First-principles data

## PbOsBr6 (C2/c)
r²SCAN+rVV10 results
nearest neighbours (Os–Br): 2.45 Å
nearest neighbours (Pb–Br): 3.09 Å

## Rb5CdF8 (I-4)
r²SCAN results
nearest neighbours (Cd–F): 2.30 Å
nearest neighbours (Rb–F): 2.72 Å

## YHfPd2 (R-3m)
r²SCAN results
nearest neighbours (Hf–Pd): 2.74 Å
nearest neighbours (Y–Pd): 2.95 Å

## BaCu2Se2 (I4/mmm)
r²SCAN results
nearest neighbours (Cu–Se): 2.50 Å
nearest neighbours (Ba–Se): 3.39 Å

## Mg3Ru5P4 (Pm)
r²SCAN results
nearest neighbours (Ru–P): 2.29 Å
nearest neighbours (Mg–P): 2.59 Å

## Sr(N3)Br (P2_1/m)
r²SCAN results
nearest neighbours (N–N): 1.16 Å
nearest neighbours (Sr–N): 2.80 Å
nearest neighbours (Sr–Br): 3.11 Å

## Y2NiPdGa4 (Amm2)
r²SCAN results
nearest neighbours (Ga–Ga): 2.50 Å
nearest neighbours (Ni–Ga): 2.52 Å
nearest neighbours (Pd–Ga): 2.61 Å
nearest neighbours (Y–Ni): 2.87 Å
nearest neighbours (Y–Pd): 2.89 Å

## Gd2YMg3Rh2Cu (Amm2)
r²SCAN results
nearest neighbours (Mg–Cu): 2.68 Å
nearest neighbours (Mg–Rh): 2.85 Å
nearest neighbours (Gd–Rh): 2.97 Å
nearest neighbours (Y–Rh): 2.99 Å

## ScCr2Ga4 (I4/mmm)
r²SCAN results
nearest neighbours (Cr–Cr): 2.57 Å
nearest neighbours (Ga–Ga): 2.60 Å
nearest neighbours (Sc–Ga): 2.80 Å

## VPdPt2 (P4/mmm)
r²SCAN results
nearest neighbours (Pd–Pt): 2.75 Å
nearest neighbours (V–Pt): 2.75 Å

## RbLi6NpO6 (R-3m)
r²SCAN results
nearest neighbours (Li–O): 1.97 Å
nearest neighbours (Np–O): 2.16 Å
nearest neighbours (Rb–Li): 3.04 Å

## ordered W0.375Mo0.625 (Pmm2)
r²SCAN results
nearest neighbours (Mo–Mo): 2.73 Å
nearest neighbours (W–Mo): 2.73 Å
nearest neighbours (W–W): 2.74 Å

## Mn2Co4Zn2C (I4/mmm)
r²SCAN results
nearest neighbours (Co–C): 1.91 Å
nearest neighbours (Mn–C): 1.93 Å
nearest neighbours (Co–Zn): 2.58 Å

## BaSb2 (P2_1/m)
r²SCAN+rVV10 results
nearest neighbours (Sb–Sb): 2.90 Å
nearest neighbours (Ba–Sb): 3.54 Å

## C16H18N2Zn (P-1)
r²SCAN+rVV10 results
nearest neighbours (H–C): 1.08 Å
nearest neighbours (N–C): 1.33 Å
nearest neighbours (C–C): 1.34 Å
nearest neighbours (Zn–C): 1.98 Å

## C11H15BINO4 (P2_1)
r²SCAN+rVV10 results
nearest neighbours (H–O): 1.00 Å
nearest neighbours (H–N): 1.03 Å
nearest neighbours (C–H): 1.08 Å
nearest neighbours (C–O): 1.25 Å
nearest neighbours (B–O): 1.37 Å
nearest neighbours (C–C): 1.39 Å